First-principles data

When KHS [P21/m] is calculated with PET-MAD-S 1.6+D3(BJ) (machine-learned potential), the lowest ω_opt(Γ) (< 0 if imaginary) is 57.46 cm-1.
When BaPdF4 [I4/mcm] is calculated with hybrid DFT (HSE06), the calculated bandgap is 3.78 eV.
We ran PET-MAD-S 1.6 (machine-learned potential) on HfTiGe2O8 [I-4] (+1.6% biaxial strain in the (001) plane, other dimensions held) and found that its elastic strain energy is 9.551 meV/atom and its mean in-plane stress σ∥ (positive = tensile) is 9.334 GPa.
When Li4MnGeO6 [C2] is calculated with r2SCAN+U, the distance between the nearest germanium and oxygen atoms is 1.90 angstrom, the distance between the nearest manganese and oxygen atoms is 1.90 angstrom and the distance between the nearest lithium and oxygen atoms is 2.00 angstrom.
When Sr32HfV7N32 [P1] is calculated with DFT (r2SCAN), the volume is 18.8 Å3/atom.
We ran DFT (r2SCAN) on Ca3NiZn [C2/m] and found that its ρλ product along the least favorable axis is 34.0 ×10⁻¹⁶ Ω m².
We ran r2SCAN+rVV10 on barium tetrachloroaluminate [P2/c] and found that its conduction-band effective mass is 0.60 m₀.
We ran r2SCAN+rVV10 on UAt4 [C2/m] and found that its total magnetic moment per atom is 0.00 μB per atom.
When AmI3O9 [P21/c] is calculated with DFT (r2SCAN), the m(Am) is 5.48 Bohr magnetons.
When La3Y2Ir2 [C2/m] is calculated with DFT (r2SCAN), the interband contribution to ε2 at 3 eV is 13 and the interband contribution to ε2 at 5 eV is 7.2.
We ran r2SCAN with spin–orbit coupling on electrons in Ba2Y2O5 [P4/mmm] and found that its peak τ-scaled power factor σS²/τ at 300 K is 3.6 ×10¹⁰ W/(m K² s), its peak τ-scaled power factor σS²/τ at 600 K is 9.5 ×10¹⁰ W/(m K² s) and its peak τ-scaled power factor σS²/τ at 900 K is 17 ×10¹⁰ W/(m K² s).
When MgZrTi2C [P4/mmm] is calculated with DFT (r2SCAN), the real part of the dielectric constant at a wavelength of 633 nm is 3.0 and the imaginary part of the dielectric constant at a wavelength of 633 nm is 20.
We ran r2SCAN+rVV10 on C22H22CuN8O4 [P-1] and found that its molecular-field ordering temperature is 0.23 K and its θCW is 0.23 K.
When FeIn7V8O28 [P1] is calculated with r2SCAN+U, the density is 4.86 g cm⁻³ and the decomposition energy (negative if stable) is 26 meV/atom.
We ran DFT (r2SCAN) on Na3Ce2SmS6 [C2/m] and found that its distance between the nearest samarium and sulfur atoms is 2.82 angstrom, its distance between the nearest cerium and sulfur atoms is 2.86 angstrom and its distance between the nearest sodium and sulfur atoms is 2.95 angstrom.
We ran r2SCAN+rVV10 on two-layer CrPSe3 (remark: this method failed a lab check: work of separation) and found that its reversible work of separation per unit interface area is 0.308 J m-2.